Computed values

Fr₄CuSi₂O₇ (P-1, no. 2) was studied in r2SCAN, where its heat of formation equals -2.19 eV per atom. La3Cu2AgIn3 (P-62m) was studied in r2SCAN, where its resistivity–mean free path product along the worst axis equals 35.9 ×10⁻¹⁶ Ω m². Ac3BiSn4O14 (R-3m) was studied in r2SCAN, where its Bader volume averaged over Bi sites equals 18.2 Å3, its Bader volume averaged over Ac sites equals 20.7 Å3, its Bader volume averaged over Sn sites equals 10.4 Å3 and its Bader volume averaged over O sites equals 14.1 Å3. A Zr-for-La substitution (ZrLa) in high-temperature La₂WO₆ (Wyckoff site 2a, x = 0, y = 0.04, z = 0) was studied in r2SCAN with HSE06 band edges (remark: further charges may be stable), where its PL band width W(300 K) for hole capture by the 0 state equals 0.66 eV. A Pd vacancy (VPd) in Na₂PdP₂O₇ (C2/c, no. 15) was studied in r2SCAN with HSE06 band edges (remark: further charges may be stable), where its no-phonon line energy for electron trapping by the defect in charge state -1 equals 1.47 eV, its relaxation energy E_rel (electron capture, initial charge -1) equals 0.96 eV, its mean phonon energy ħω for electron capture at q = -1 equals 90 meV, its lower-bound Huang-Rhys factor for capture of an electron by the defect with charge -1 equals 10.7 and its configuration-coordinate crossing-point barrier for electron capture by the -1 charge state equals 0.07 eV. Within HSE06, Nb on Ti's site in CsNaTiO3 (Cmcm) (remark: further charges may be stable) is found to have an ε(+/0) − Ev of 4.04 eV and an Ec − ε(+/0) of 1.12 eV. CaYZn₁₀ (Pmmm, no. 47) was studied in r2SCAN, where its bulk modulus B0 equals 82 GPa. Interstitial H in Cu3VTe3S (R3m) (in the growth that favours it most) was studied in r2SCAN with HSE06 band edges, where its formation energy ΔEf with the Fermi level at the center of the bandgap equals 1.93 eV. LiPb₂US₅ (Cmc2₁, no. 36) was studied in r2SCAN+rVV10, where its hull distance equals 32 meV atom⁻¹, its atomization energy per atom equals 4.39 eV per atom, its ρ equals 6.28 g/cm3 and its spin-orbit-corrected formation energy per atom equals -1.101 eV per atom. Within r2SCAN+rVV10, RbRuCl₆ (R-3m, no. 166) is found to have a VB1–VB2 splitting in the spin channel of the VBM of 0.31 eV. ordered Zr₀.₈₇₅Ti₀.₁₂₅N (Fm-3m, no. 225) was studied in r2SCAN, where its heat of formation equals -1.92 eV per atom. Y₆ZnSe₅ (C2/m, no. 12) was studied in r2SCAN, where its volume-normalized absorption cross section of a small nanosphere in water (400–700 nm) equals 28 μm²/μm³ and its volume-normalized absorption cross section of a small nanosphere in water (700–1350 nm) equals 11 μm²/μm³. BeSiAs₂ (P-4m2, no. 115) was studied in HSE06, where its calculated lowest direct bandgap equals 1.59 eV and its calculated E_gap with SO coupling equals 1.22 eV. Within r2SCAN, Sc₄Mg₃Co₂ (P2/m, no. 10) is found to have a fractional change in magnetic moment per fractional change in volume of 1.19 and a bulk modulus of elasticity of 54.5 GPa. CaZnGa₃ (I-4m2, no. 119) was studied in r2SCAN, where its superconducting Tc (mu* = 0.10) equals 0.15 K and its superconducting Tc (mu* = 0.16) equals 0.00 K. Within r2SCAN, Ta₂Nb₂Pd (I4/mmm, no. 139) is found to have an interband part of Im ε(ω) at a photon energy of 3 eV of 16 and an interband part of Im ε(ω) at a photon energy of 5 eV of 15.